Calculations on C in GaN with HSE06 with charge correction, and PBE+U band edges corrected to HSE06 yield a defect level above the VBM of 0.9545 eV. Calculations on the Ba-doped Ga₂₄In₁₂N₃₆ layer with a thickness of 30 nm with VASP (HSE06 on PBE+U geometries) yield a defect level above the VBM of 1.067 eV, an activation energy for electron capture of 0.125 eV and a decimal logarithm of the non-radiative Shockley–Read–Hall lifetime of -8.42 s. Calculations on Ga₂₁In₁₅N₃₆:Ca (thickness 900 nm, background doping 3e16 cm⁻³) with VASP (PBE+U) yield a defect level above the VBM of 0.4558 eV and a log10 of the current density in the dark of -25.6 A/cm². Calculations on Al₆Ga₃₀N₃₆ doped with silicon with VASP (HSE06 on PBE+U geometries) yield a defect level above the VBM of 2.259 eV, a DLTS T_max of 2210 K, an emission energy of 1.01 eV and a radiative capture coefficient Cn of 0.112 10⁻¹³ cm³/s.